Simulation summary

## orthorhombic Y2Ru2Ga [Immm]
r²SCAN results
spectral reflectance R(λ) at 450 nm: 52 %
spectral reflectance R(λ) at 550 nm: 52 %
spectral reflectance R(λ) at 633 nm: 49 %
spectral reflectance R(λ) at 650 nm: 49 %

## tetragonal RuZn3 [I4/mmm]
r²SCAN results
spectral reflectance R(λ) at 450 nm: 41 %
spectral reflectance R(λ) at 550 nm: 46 %
spectral reflectance R(λ) at 633 nm: 48 %
spectral reflectance R(λ) at 650 nm: 49 %